CsVS2 (C2/c) (-3% uniaxial strain along [010]) was studied in MS-PBEl, where its magnetization M equals 0.00 μ_B/atom.
Within DFT (r2SCAN), LiIO2F2 (Cmcm, No. 63) is found to have an electron density-of-states effective mass of 4.1 m₀, a N_c at 300 K of 2.1e+20 cm⁻³, a spacing of the two lowest CBs of 0.36 eV, a m_h of 2.0 m₀, a hole DOS effective mass of 8.5 m₀ and a hole effective density of states (Nv) at 300 K of 6.2e+20 cm⁻³.
Within DFT (r2SCAN), Rb2CuPtO4 (Amm2) is found to have a cohesive energy with SOC of 3.79 eV per atom.
Within r2SCAN+rVV10, BeIn2Cl4 (I-42m, No. 121) is found to have a nearest-neighbour Be–Cl distance of 2.03 angstrom and a shortest In–In bond length of 2.79 angstrom.
Within RPA+ on r2SCAN's orbitals, C hopping between interstitial positions in bixbyite Y2O3 (q=-2) (remark: this method missed its lab check) is found to have a barrier height for migration in the [0 1 0] direction of 1.38 eV.
Heusler Co2MnSi (Fm-3m) was studied in HSE06+D3, where its site-resolved spin magnetic moment of Co equals 1.10 Bohr magnetons and its site-resolved spin magnetic moment of Mn equals 3.33 Bohr magnetons. Measurements on it find an ordered moment of 0.75 μB (Heusler, for Co) and an ordered moment of 3.57 μB (Heusler, for Mn).
MnTi3O8 (Cmmm, No. 65) was studied in r2SCAN+U, where its magnetization M equals 0.00 μ_B/atom.
In3BiSe (P21/m, No. 11) was studied in r2SCAN+rVV10, where its mean energy of the filled bismuth 6p states measured from the Fermi level equals -2.83 eV, its n(Se 4p) per atom summed over filled states equals 4.5 and its mean energy of the filled selenium 4p states measured from the Fermi level equals -3.16 eV.